First-principles data

At the r2SCAN level, YFe3 in P63/mmc shows a Fermi-level density of states of 0.53 per eV per atom.
According to r2SCAN, Co3 Ga2 Mo1 in P4/mmm, no. 123 has a Fermi-level density of states of 0.41 per eV per atom.
According to r2SCAN, BaMg2ZnGa in I4mm has a Fermi-level density of states of 0.54 per eV per atom.
At the r2SCAN level, Al3 Fe3 Mn2 in Immm, no. 71 shows a Fermi-level density of states of 0.48 per eV per atom.
According to r2SCAN, Ni1 Y3 Zn2 in Pnma, no. 62 has a Fermi-level density of states of 0.62 per eV per atom.
At the r2SCAN level, Y3PdSn3 in C2/m shows a Fermi-level density of states of 0.45 per eV per atom.
According to r2SCAN, C1 P3 Sc6 in P21/c, no. 14 has a Fermi-level density of states of 0.63 per eV per atom.
At the r²SCAN+rVV10 level, Ba4IrBr4 in C2/m shows a Fermi-level density of states of 0.37 per eV per atom.
According to r2SCAN, Sc5MgIn2 in Amm2 has a Fermi-level density of states of 0.75 per eV per atom.
According to r2SCAN, Al1 Ca1 In1 in Pnma, no. 62 has a Fermi-level density of states of 0.30 per eV per atom.
At the r2SCAN level, TaIrZn2 in Pmmn shows a Fermi-level density of states of 0.32 per eV per atom.
At the r2SCAN level, La8CoRuPd2 in P2/m shows a Fermi-level density of states of 1.05 per eV per atom.
At the r2SCAN level, ZrCu5 in P6/mmm shows a Fermi-level density of states of 0.93 per eV per atom.
At the r2SCAN level, Au1 Ba1 Ca2 in Immm, no. 71 shows a Fermi-level density of states of 0.82 per eV per atom.
According to r2SCAN, Al2 Ga2 Ni1 Y1 in Cmcm, no. 63 has a Fermi-level density of states of 0.31 per eV per atom.
According to r2SCAN, CeIr4B4 in P42/n has a Fermi-level density of states of 0.40 per eV per atom.